First-principles data

melt-quenched amorphous Ge-Te-Se-As (25 at.% Te, 23 at.% Se and 9 at.% As, balance Ge) by r2SCAN+rVV10 (remark: a learned potential made the glass; this method failed its lab check; its conductivities tend to be low) -> Allen-Feldman thermal conductivity at 300 K 0.168 W/(m K), thermal diffusivity at 300 K 0.122 mm²/s
melt-quenched amorphous Ge-Se-Sb (32 at.% Se and 24 at.% Sb, balance Ge) by r2SCAN+rVV10 (remark: a learned potential made the glass; this method failed its lab check; its conductivities tend to be low) -> Allen-Feldman thermal conductivity at 300 K 0.192 W/(m K), thermal diffusivity at 300 K 0.133 mm²/s
amorphous Si66Ca34 oxynitride with 7% N by r2SCAN+rVV10 (remark: a learned potential made the glass; this method failed its lab check; its conductivities tend to be low) -> Allen-Feldman thermal conductivity at 300 K 0.827 W/(m K), thermal diffusivity at 300 K 0.428 mm²/s
amorphous Sb22Ge20Se43S15 by r2SCAN+rVV10 (remark: a learned potential made the glass; this method failed its lab check; its conductivities tend to be low) -> Allen-Feldman thermal conductivity at 300 K 0.162 W/(m K), thermal diffusivity at 300 K 0.120 mm²/s
melt-quenched amorphous hafnium scandium oxide (Hf<sub>0.53</sub>Sc<sub>0.47</sub>O<sub>1.765</sub>) by r2SCAN+rVV10 (remark: a learned potential made the glass; this method failed its lab check; its conductivities tend to be low) -> Allen-Feldman thermal conductivity at 300 K 0.890 W/(m K), thermal diffusivity at 300 K 0.348 mm²/s
melt-quenched amorphous Si-Sr-O (cation ratio Si:Sr = 76:24) by r2SCAN+rVV10 (remark: a learned potential made the glass; this method failed its lab check; its conductivities tend to be low) -> Allen-Feldman thermal conductivity at 300 K 0.730 W/(m K), thermal diffusivity at 300 K 0.404 mm²/s
amorphous Ge29As22Se27S22 by r2SCAN+rVV10 (remark: a learned potential made the glass; this method failed its lab check; its conductivities tend to be low) -> Allen-Feldman thermal conductivity at 300 K 0.171 W/(m K), thermal diffusivity at 300 K 0.121 mm²/s